Computed values

Crystal & Symmetry & System & Theory & Remark & Result & lab value \\
\hline
Li2AcBS4 & I-42m & - & GGA-PBEsol & - & hole mass (harmonic mean over directions) 0.733 m_e; shear modulus (Hill average) 35.01 GPa; Young's modulus (Hill average) 89.57 GPa; elastic constant C11 120.1 GPa; elastic constant C12 43.42 GPa & - \\
magnesium hexafluorogermanate & R$\bar{3}$ & - & r²SCAN & - & elastic constant (C11) 71.7 GPa; elastic constant (C12) -21.0 GPa; elastic constant (C13) 27.3 GPa; elastic constant (C33) 112 GPa; elastic constant (C44) 58.3 GPa; elastic constant (C14) -25.0 GPa & - \\
Fe$_3$Ni$_4$Ga & I4/mmm & - & r²SCAN & metallic, and in good metals electrons carry most of the heat & bulk over shear modulus 2.34; longitudinal sound speed 5.85 km/s; transverse sound speed 3.05 km/s; mean sound speed 3.42 km/s; Debye temperature 452 K; minimum lattice thermal conductivity 1.3 W/(m K) & - \\
Cs3Tb2DyS6 & C2/m & Dy on Tb's site & DD-RSH-CAM & 4f levels left out & transition level above valence band (+2/0) 0.52 eV; transition level below conduction band (+2/0) 3.17 eV & - \\
V$_2$CrS$_4$Se$_2$ & P3m1 & under biaxial strain of +2.25% in the (0001) plane, other dimensions fixed & PBEsol+DMFT & - & largest lasting moment of a d shell in the paramagnet 0.529 μB; largest instantaneous moment of a d shell 2.067 μB; mass enhancement of the quasiparticles 1.553 & - \\
Ti$_5$PtSb$_3$ & P6$_3$/mcm & - & r²SCAN & - & states at Fermi level with spin-orbit coupling 0.60 per eV per atom & - \\
Li$_5$TiCl$_8$ & Cmmm & - & r2SCAN+U & - & energy above hull 0.0 meV/atom; density 2.24 g/cm³ & - \\
La2ZnIrO6 & No. 148 & - & HSE06 & - & calculated least direct gap 1.43 eV & - \\
silicon carbide & P$\bar{6}$m2 & uniaxial strain ∥ [0001]: -3% & GW (G₀W₀@r2SCAN) & - & calculated smallest direct gap 2.686 eV & unstrained SiC (3C, F-43m): smallest direct gap 6.0 eV (298 K) \\
TiTa$_6$Rh & Amm2 & - & r²SCAN & - & states at the Fermi level per eV per atom of its element (Ti 3d) 1.17; states at the Fermi level per eV per atom of its element (Ta 5d) 0.76; states at the Fermi level per eV per atom of its element (Rh 4d) 0.23 & - \\
ordered MgSb$_{0.5}$As$_{1.5}$ & C2 & - & GGA-PBEsol & doubtful & mean electronic relative permittivity 13.85; long-wavelength refractive index (mean over directions) 3.721 & - \\
Y$_4$MgS$_2$ & Cmcm & - & r2SCAN+rVV10 & - & density 4.16 g/cm³; energy above competing phases 22 meV/atom; cohesive energy 4.95 eV/atom; states at Fermi level 0.62 per eV per atom & - \\
MgNi$_7$Sb$_2$ & I4/mmm & - & r²SCAN & - & magnetisation 0.067 T; spin polarisation at Fermi level -43 % & - \\
ordered In$_{0.5}$Al$_{0.5}$N & Cm & Va$_{In}$[0] (site 2 of 3), periodic cell with 32 atoms & TASK & - & net spin moment of the cell 3 μB; largest spin moment on one atom 0.601 μB & - \\
barium hexafluorozirconate & R$\bar{3}$ & - & r2SCAN shifted to the HSE06 gap & - & onset of direct absorption at 1 per μm 9.12 eV; calculated onset above band gap 0.16 eV; onset of direct absorption at 10 per μm 9.17 eV; direct absorption at 589 nm 0.00 per μm; efficiency of an ideal solar cell 0.5 μm thick by direct absorption 0.0 % & - \\
Fe$_6$Al$_3$VSi$_2$ & Cmmm & uniaxial strain ∥ [001]: +1.6% & HSE06 & - & volume 10.9 Å³/atom & - \\
Ni$_5$Tl & Cmmm & - & PBEsol+SOC & - & net moment 0.22 μB/atom & - \\
MgOsF$_6$ & R$\bar{3}$ & - & r²SCAN & - & energy of formation -2.60 eV/atom & - \\
MgRuIn$_2$ & Cmcm & - & r²SCAN & - & density of states within about 0.2 eV of the Fermi level 0.277 states/eV per atom & - \\
YAlTe$_3$ & Ama2 & - & r²SCAN & signs depend on the cell's orientation & second-harmonic coefficient (d33) -27.6 pm/V; second-harmonic coefficient (d31) 17.7 pm/V; second-harmonic coefficient (d32) 0.86 pm/V & - \\
(2 1 0) rubidium auride surface & Fm$\bar{3}$m & - & r²SCAN & - & surface energy 0.19 J/m2 & - \\
CoRhGa$_2$ & Fm$\bar{3}$m & - & r²SCAN & - & net moment 0.00 μB/atom & - \\
WMo2Se2S4 & P3m1 & (0001) surface, ending in S over Mo, S and S, from the bulk band edges & r2SCAN+rVV10 & - & surface ionization energy 5.39 eV & - \\
Ca2N on 6H-SiC(0001) & - & - & r2SCAN with HSE06 band edges & this method failed its lab check & electron barrier 1.52 eV; hole barrier 1.38 eV & - \\